- HfAl$_{2}$ (P6/mmm, no. 191): DFT-r2SCAN conventional cell volume 52.24 Å³, number of formula units Z 1, volume per atom 17.41 Å³
- Ti5Fe4Sb4 (R3m): DFT-r2SCAN volume of the conventional unit cell (hexagonal axes) 659.1 Å³, number of atoms in the cell 39
- TiSb$_{2}$ (titanium diantimonide) (I4/mcm, no. 140): PET-OMAD-S (machine-learned potential) volume of the conventional unit cell 252.5 Å³, number of atoms in the cell 12
- TiGeO$_{4}$ (I$\bar{4}$m2, no. 119): DFT-r2SCAN unit-cell volume (Z = 2) 132.4 Å³, volume per atom 11.03 Å³
- Mn$_{3}$FeSi$_{6}$ (P2, no. 3): DFT-r2SCAN cell volume V 251.6 Å³, number of atoms in the cell 20
- Ba$_{2}$CaB$_{2}$Se$_{6}$ (C2/m, no. 12): DFT-PBEsol conventional cell volume 585.0 Å³, number of formula units Z 2
- AgZnPS$_{2}$O$_{2}$ (C2, no. 5): SevenNet-l3i5 (machine-learned potential) cell volume 259.6 Å³, number of formula units Z 2
- Fe2Co7Ni (C2/m): DFT-r2SCAN unit cell volume (20 atoms) 220.0 Å³, volume per atom 11.00 Å³
- Mg$_{8}$Cu$_{2}$In (C2/m, no. 12): DFT-r2SCAN cell volume V (Z = 2) 456.7 Å³
- CsTaAs$_{2}$ (I$\bar{4}$2d, no. 122): rSCAN volume of the unit cell (16 atoms) 613.1 Å³, volume per atom 38.32 Å³
- NaMn$_{5}$Cl$_{12}$ (C2/m, no. 12): r2SCAN+U+rVV10 unit cell volume (Z = 2) 826.2 Å³
- chalcopyrite magnesium germanium phosphide: GAM unit-cell volume (16 atoms) 355.6 Å³